At the r²SCAN level, MgHf3Mo (space group P4/nmm) shows a conventional cell volume of 208.3 Å³ and a number of formula units Z of 2.

At the r²SCAN+rVV10 level, PtTeBr2 (space group P21/m) shows a conventional cell volume (8 atoms) of 229.0 Å³.